Calculated properties

Formula & Symmetry & Functional & Remark & Result \\
\hline
Cs2KYBr6 & No. 14 & r2SCAN+rVV10 & - & unit cell volume (Z = 2) 775.2 Å³ \\
nickel palladium germanide (NiPdGe$_{2}$) & Pmn2$_{1}$, orthorhombic & PET-OMat-S (machine-learned potential) & - & cell volume V 121.8 Å³; number of formula units Z 2; volume per atom 15.22 Å³ \\
vanadium tungsten nitride (VW$_{2}$N$_{3}$) & Cm, monoclinic & r2SCAN+D3(BJ) & - & unit cell volume 114.7 Å³; number of atoms in the cell 12 \\
cesium lead phosphide (CsPbP) & P6$_{3}$mc, hexagonal & r2SCAN+rVV10 & - & conventional cell volume 209.9 Å³; number of formula units Z 2; volume per atom 34.98 Å³ \\
RuNi4Si10 & R-3m & SevenNet-0 (machine-learned potential) & - & unit cell volume (hexagonal axes) 617.1 Å³; number of atoms in the cell 45 \\
intermetallic Ta$_{3}$Al & Cmcm, orthorhombic & PET-MAD-S 1.6 (machine-learned potential) & - & unit cell volume (16 atoms) 278.1 Å³ \\
GeZr2O6 & Cm & rigid-ion Morse (force field) & - & volume of the conventional unit cell (18 atoms) 222.4 Å³ \\
NaCl-type DySb & - & r2SCAN meta-GGA & - & conventional cell volume 236.9 Å³; number of formula units Z 4 \\
titanium sulfide (TiS$_{2}$) & P6$_{3}$mc, hexagonal & PBE+D3(BJ) & - & volume of the unit cell 110.7 Å³; number of atoms in the cell 6 \\
O1 Ra4 S3 & C2/m, monoclinic & r2SCAN meta-GGA & - & unit cell volume 514.3 Å³; number of formula units Z 2 \\
As1 O4 Sc1 & I$\bar{4}$, tetragonal & GGA-PBEsol & - & conventional cell volume (Z = 2) 271.9 Å³ \\
intermetallic TaAl$_{2}$ & Cmmm, orthorhombic & r2SCAN meta-GGA & - & unit cell volume 191.0 Å³; number of formula units Z 4; volume per atom 15.92 Å³ \\
intermetallic MgZrNi$_{2}$Bi$_{2}$ & I$\bar{4}$2d, tetragonal & HSE06 hybrid DFT & - & conventional cell volume (Z = 4) 475.0 Å³ \\
intermetallic BaPtSn$_{3}$ & I4mm, tetragonal & r2SCAN+rVV10 & - & volume of the conventional unit cell 267.2 Å³; number of atoms in the cell 10 \\
SrCaPt6Ga4 & P6/mmm & PET-MAD-S 1.6 (machine-learned potential) & - & conventional cell volume 217.5 Å³; number of atoms in the cell 12; volume per atom 18.12 Å³ \\
Heusler compound CrRu$_{2}$Si & - & GGA-PBEsol & not the ground state & volume of the conventional unit cell (16 atoms) 201.3 Å³ \\
intermetallic YSc$_{2}$Au$_{3}$ & P4/mmm, tetragonal & GGA-PBEsol & - & unit cell volume (6 atoms) 120.0 Å³ \\
Ac2 O13 Si2 Ti3 & Pm, monoclinic & r2SCAN meta-GGA & - & unit cell volume (20 atoms) 247.4 Å³ \\
Mo2MnVPt4 & No. 65 & SevenNet-l3i5 (machine-learned potential) & - & unit-cell volume (Z = 2) 237.7 Å³ \\
Heusler YPd$_{2}$Sb & - & GGA-PBEsol & - & cell volume V 302.3 Å³; number of atoms in the cell 16 \\
B2 TiAl & Pm$\bar{3}$m, cubic & AM05 & - & unit cell volume (2 atoms) 31.54 Å³; volume per atom 15.77 Å³ \\
bcc W & - & BEEF-vdW & - & volume of the conventional unit cell 32.30 Å³; number of atoms in the cell 2 \\
Mg5 S1 Se4 & R3m, rhombohedral & r2SCANh & - & unit-cell volume (hexagonal axes) 763.3 Å³; number of formula units Z 3 \\
intermetallic LaAuCdCu & F$\bar{4}$3m, cubic & GGA-PBEsol & - & unit cell volume (Z = 4) 336.9 Å³ \\